First-principles data

| Crystal | Symmetry | Theory | Remark | Magnetic moment [μB per formula unit] |
|---|---|---|---|---|
| Cs5Mo4O16H3 | #1 | r²SCAN | - | 0.00 |
| Rh2SrBa3O9 | #164 | r²SCAN | - | 4.00 |
| NbBr2 | I4/m | optB86b-vdW | the magnetic order is undecided | 0.32 |
| uranium arsenide (UAs) | #221 | PBEsol | - | 2.64 |
| FeCoPt2 | Pmmm | PBEsol | another spin order may be lower | 5.50 |
| Sc4O6H2S | #166 | vdW-DF-cx | - | 0.00 |
| Sn2Ca6O7F2 | #147 | r²SCAN | - | 0.00 |
| RhLi2Cs2O4 | #71 | HSE06 | other calculations of this phase find no net moment | 1.00 |